SrPbCuO2F2 [Cmcm] | DFT-PBEsol | bulk modulus B: 100 GPa
Hf (0001) in contact with β-NaFeO2-type LiGaO2 (010) | r2SCAN+rVV10 with HSE06 band edges | Schottky barrier height for electrons: 1.22 eV